Calculated properties

When ScNi5Si2 [Immm] is calculated with DFT-r2SCAN, the width of hyperbolic range is 0.00 eV and the mean interband ε2 from 800 to 2500 nm is 48.

We ran DFT-r2SCAN on U6Ni [I4/mcm] and found that its width of hyperbolic range is 0.00 eV and its mean interband ε2 from 800 to 2500 nm is 104.

When AgIn [Pmmn] is calculated with DFT-r2SCAN, the width of hyperbolic range is 0.00 eV and the mean interband ε2 from 800 to 2500 nm is 66.

When YSc5Ni4 [P4/mmm] is calculated with DFT-r2SCAN, the width of hyperbolic range is 0.00 eV and the mean interband ε2 from 800 to 2500 nm is 20.

When Pt2AuIn [P4/mmm] is calculated with DFT-r2SCAN, the width of hyperbolic range is 0.00 eV and the mean interband ε2 from 800 to 2500 nm is 45.

When In8As [I4/mmm] is calculated with DFT-r2SCAN, the width of hyperbolic range is 0.00 eV and the mean interband ε2 from 800 to 2500 nm is 93.

When SrY2Zn3 [P4/mmm] is calculated with DFT-r2SCAN, the width of hyperbolic range is 0.00 eV and the mean interband ε2 from 800 to 2500 nm is 28.

When CaIrAl6 [P4/mmm] is calculated with DFT-r2SCAN, the width of hyperbolic range is 0.00 eV and the mean interband ε2 from 800 to 2500 nm is 37.

When Ho3In5 [Cmcm] is calculated with DFT-r2SCAN, the width of hyperbolic range is 0.00 eV and the mean interband ε2 from 800 to 2500 nm is 40.

When Ca2PdH6 [I4/mmm] is calculated with DFT-r2SCAN, the width of hyperbolic range is 2.37 eV and the mean interband ε2 from 800 to 2500 nm is 3.7.

When Sr2Pt8Ge [Amm2] is calculated with DFT-r2SCAN, the width of hyperbolic range is 0.00 eV and the mean interband ε2 from 800 to 2500 nm is 45.

We ran DFT-r2SCAN on TiNbPd [P-3m1] and found that its width of hyperbolic range is 0.00 eV and its mean interband ε2 from 800 to 2500 nm is 59.

When Ga2Sn2Bi [P4/mbm] is calculated with r2SCAN+rVV10, the width of hyperbolic range is 0.00 eV and the mean interband ε2 from 800 to 2500 nm is 124.

When Sc6Pt5Al [P2/m] is calculated with DFT-r2SCAN, the width of hyperbolic range is 0.00 eV and the mean interband ε2 from 800 to 2500 nm is 30.

When La4Pd3Al [Pmm2] is calculated with DFT-r2SCAN, the width of hyperbolic range is 0.00 eV and the mean interband ε2 from 800 to 2500 nm is 40.

We ran DFT-r2SCAN on La3Cu9In2 [Immm] and found that its width of hyperbolic range is 0.00 eV and its mean interband ε2 from 800 to 2500 nm is 48.

When Eu2Rh5B4 [Fmmm] is calculated with DFT-r2SCAN, the width of hyperbolic range is 0.00 eV and the mean interband ε2 from 800 to 2500 nm is 28.

We ran DFT-r2SCAN on NbW3Mo2 [Imma] and found that its width of hyperbolic range is 0.00 eV and its mean interband ε2 from 800 to 2500 nm is 27.

We ran DFT-r2SCAN on Sc2CuGa9 [P4/mmm] and found that its width of hyperbolic range is 0.00 eV and its mean interband ε2 from 800 to 2500 nm is 69.

We ran DFT-r2SCAN on Mg2Zn3Ga3 [Pmmm] and found that its width of hyperbolic range is 0.00 eV and its mean interband ε2 from 800 to 2500 nm is 46.

When Sr2CuAg3 [Fmmm] is calculated with DFT-r2SCAN, the width of hyperbolic range is 0.00 eV and the mean interband ε2 from 800 to 2500 nm is 17.

We ran DFT-r2SCAN on Y2AgSe [Cmcm] and found that its width of hyperbolic range is 0.00 eV and its mean interband ε2 from 800 to 2500 nm is 32.

We ran r2SCAN+rVV10 on Pt3GeBi5 [P31m] and found that its width of hyperbolic range is 0.00 eV and its mean interband ε2 from 800 to 2500 nm is 44.

When Ca3Rh2Sn7 [Cmmm] is calculated with DFT-r2SCAN, the width of hyperbolic range is 0.00 eV and the mean interband ε2 from 800 to 2500 nm is 36.

We ran DFT-r2SCAN on CaMg2Zn [P4/nmm] and found that its width of hyperbolic range is 0.00 eV and its mean interband ε2 from 800 to 2500 nm is 44.

We ran DFT-r2SCAN on ScHf4Al [C2/m] and found that its width of hyperbolic range is 0.00 eV and its mean interband ε2 from 800 to 2500 nm is 49.

We ran DFT-r2SCAN on NiPdGa [Pnma] and found that its width of hyperbolic range is 0.00 eV and its mean interband ε2 from 800 to 2500 nm is 39.

When BaNi3Ge2 [P6_3/mmc] is calculated with DFT-r2SCAN, the width of hyperbolic range is 0.00 eV and the mean interband ε2 from 800 to 2500 nm is 20.

When InGa3Al [C2/m] is calculated with DFT-r2SCAN, the width of hyperbolic range is 0.00 eV and the mean interband ε2 from 800 to 2500 nm is 103.

When NbV3C2As2 [P3m1] is calculated with DFT-r2SCAN, the width of hyperbolic range is 0.00 eV and the mean interband ε2 from 800 to 2500 nm is 41.

When Ni2PdZn8 [Cmmm] is calculated with DFT-r2SCAN, the width of hyperbolic range is 0.00 eV and the mean interband ε2 from 800 to 2500 nm is 31.

When Ba5Mg4Ga [P4/mmm] is calculated with DFT-r2SCAN, the width of hyperbolic range is 0.00 eV and the mean interband ε2 from 800 to 2500 nm is 26.